r2SCAN with HSE06 band edges run on Lu on a GaSb(001) substrate (remark: this method failed a lab check: a barrier's change between two contacts on one III–V crystal; this method failed a lab check: a barrier's change between two nitrides or other such compounds on Si or Ge) finished: electron barrier height = 0.00 eV, hole barrier height = 0.54 eV
r2SCAN meta-GGA run on La5Pb3As [P63/mcm] finished: unscreened plasma frequency = 0.55 eV, RMS Fermi velocity = 1.92 ×10⁵ m/s, product of resistivity and mean free path = 332 ×10⁻¹⁶ Ω m², ωp,min = 0.49 eV, ħω_p (max) = 0.66 eV, resistivity × MFP along the best axis = 250 ×10⁻¹⁶ Ω m²
r2SCAN meta-GGA run on RhAuZn2 [P4/mmm, tetragonal] finished: dNN(Rh–Zn) = 2.60 Å, dNN(Au–Zn) = 2.72 Å
PET-OMAD-S (machine-learned potential) run on Hg4Zn3Se2Te5 [R3m, rhombohedral] finished: E_f = -0.26 eV per atom